Hf2Zr2Se7Te [Cm] | rVV10 | cell volume: 640.1 Å³ | number of formula units Z: 2
Ta2Mo2C3 [Cm] | r2SCAN meta-GGA | cell volume: 165.1 Å³ | number of atoms in the cell: 14